| crystal | space group | case | theory | maximum first-shell Ag–neighbour separation r_max [Å] | strain along the (001) plane normal [%] |
|---|---|---|---|---|---|
| AgF2 | P21/c | -0.5% biaxial strain in the (001) plane | DFT-PBEsol | 2.088 | 0.941 |